r²SCAN+rVV10 gives Fm-3m Al(100) on Fd-3m ZnCr2O4(100) a shortest nearest-neighbor distance across the interface of 1.72 angstrom and an interface dipole potential of -0.625 eV. r²SCAN+rVV10 gives monoclinic Na2YNpTe4 [P2/m] an electron mass 4° off the a-axis of 0.42 m0, an electron effective mass along [010] of 0.53 m0 and an electron effective mass m_e* at 4° from the (001) normal of 0.70 m0. r²SCAN+rVV10 gives two-layer Mg2Tl2Se5 (remark: this method failed a lab check: work of separation) an interlayer separation energy of 0.28 J m-2. r²SCAN with HSE06 band edges predicts that the a-SiO2–Re3Ir interface (remark: a learned potential made the glass; doubtful) has a p-SBH of 4.754 eV. r²SCAN+rVV10 gives Ba2GaAmSe5 [P-1] a formation energy from the elements of -1.8 eV/atom. DFT (LDA) gives orthorhombic ordered Hf0.5Ti0.5S2 [Imma] (remark: doubtful: the cell and its end members may not have kept one structure) an alloy formation enthalpy from the Fd-3m parent compounds TiS2 and HfS2 of 12.92 meV atom⁻¹. r²SCAN+rVV10 shifted to the HSE06 gap gives monoclinic Na3PmTb2Se6 [C2/m] a n(589 nm, E ⊥ ab) of 2.42, a refractive index n_a at 589 nm of 2.61 and a b-axis refractive index at 589 nm of 2.61. DFT-r2SCAN predicts that monoclinic Y6As2P3S [C2/m] has a bulk resistivity times mean free path along the axis where the product is largest of 45.3 ×10⁻¹⁶ Ω m². r²SCAN with HSE06 band edges gives a hydrogen vacancy in rock salt lithium hydride a no. of unpaired electrons for defect charge +1 of 0.00 and a no. of unpaired electrons for defect charge 0 of 1. DFT-PBEsol predicts that tetragonal BaSr2GaO [P4/mmm] has a lowest zone-center optical phonon frequency (negative if imaginary) of 54.30 cm-1. DFT-r2SCAN gives monoclinic Sr4Pd5Zn3 [Pm] a net magnetic moment μ of 0.0 μ_B/atom. r²SCAN+U predicts that monoclinic K2CoBr2F2 [C2/m] has an electron effective mass m_n* (density of states) of 16 m0, an effective density of states in the conduction band at 300 K of 1.6e+21 cm⁻³, an energy offset of the next same-spin conduction band of 0.40 eV, a separation between E_c↑ and E_c↓ of 1.21 eV, a hole effective mass of 4.7 m0 and a hole density-of-states effective mass of 5.3 m0. DFT-r2SCAN gives the (100) facet of tetragonal MgRh3Al2 [P4/mmm] (top layer half a layer of MgAl2, then 3 Rh) an E_vac − E_F of 3.7 eV. r²SCAN+U gives inverse spinel nickel ferrite [Imma] (evaluated at temperature T = 600 K) a lattice thermal conductivity (κ_l) along [100] of 13 W/m-K, a κ_ph ∥ b of 13 W/m-K and a LTC along the c-axis of 12 W/m-K. r²SCAN+rVV10 predicts that orthorhombic Fr5NbS4Cl2 [Amm2] has an E_above_hull of 74 meV atom⁻¹, a volumetric mass density of 4.71 g/cm3 and a ΔE_f with SOC of -1.662 eV/atom. DFT-r2SCAN gives SrRh(BO3)2 [R-3] an energy width ΔE of the hyperbolic window of 0.13 eV and an average interband dielectric loss factor ε″ over the 800–2500 nm band of 0.61. r²SCAN+rVV10 with HSE06 band edges predicts that Cmc21 Ge2ON2(100) with a Cmcm HfTe5(021) overlayer (remark: this method failed a lab check: a barrier's change between two metals on one substrate) has an n-SBH of 1.58 eV and a p-SBH of 2.88 eV. r²SCAN+rVV10 gives C5H9BrI5N5O [P-1] a Br quadrupolar coupling magnitude of 37.8 MHz and a highest nuclear quadrupole resonance frequency of bromine of 19.4 MHz. r²SCAN+U predicts that tetragonal Rb2NaNiF6 [I4/mmm] has a mean local plus induced spin moment per Ni atom of 1 μB. r²SCAN shifted to the HSE06 gap predicts that hexagonal Ca6AlN5 [P63/mcm] has a static index of refraction (electronic only) of 2.20, a high-frequency relative permittivity of 4.82, an optical constant n at 589 nm of 2.46, a Δn (long-wavelength limit) of 0.034, a double refraction for 589 nm light of 0.165 and an energy at which direct absorption first reaches 1 per micrometre of 2.11 eV. r²SCAN+SOC gives holes in monoclinic KAlP4O12 [C2/m] (remark: The holes are so heavy that they may hop rather than move in bands, which the calculation assumes) a S at carrier concentration 1e+18 cm⁻³ and T = 900 K of 776 μV/K, a S at carrier concentration 1e+19 cm⁻³ and T = 900 K of 578 μV/K, a S at carrier concentration 1e+20 cm⁻³ and T = 900 K of 379 μV/K and a S at carrier concentration 1e+21 cm⁻³ and T = 900 K of 180 μV/K. DFT-r2SCAN gives LaMnRhSi2 [I-4m2] a θ_CW of -201 K. r²SCAN+rVV10 gives orthorhombic CHAgO2 [Pccn] an E_above_hull of 232 meV atom⁻¹, a crystal binding energy relative to isolated atoms of 4.49 eV/atom and a volumetric mass density of 4.46 g/cm3. r²SCAN+rVV10 shifted to the HSE06 gap predicts that triclinic C16H16HgN2O8S2 [P-1] has an energy at which direct absorption first reaches 1 per micrometre of 3.88 eV, a computed onset energy in excess of the band gap E_g of 0.17 eV, an energy at which direct absorption first reaches 10 per micrometre of 4.45 eV, a linear absorption coefficient (direct transitions, 589 nm) of 0.00 per μm and a η_max of an ideal 0.5 μm thick solar cell (direct transitions only) of 0.2 %.